First-principles data

Ca2Pt4AlSi3 (P-4m2, tetragonal) by DFT-r2SCAN -> field gradient Vzz (Ca) 1.47 ×10²¹ V/m², field gradient's asymmetry (Ca) 0.31, quadrupole coupling size (Ca) 1.45 MHz, highest NQR line (Ca) 0.308 MHz, field gradient Vzz (Al) -1.15 ×10²¹ V/m², field gradient's asymmetry (Al) 0.00